First-principles data

When Cd4OS3 (Pmn21) is calculated with r2SCAN, the donor level depth E_C − E_D (hydrogenic model) is 22.0 meV, the donor Bohr radius is 33.4 angstrom and the static dielectric constant for point-charge screening is 9.7.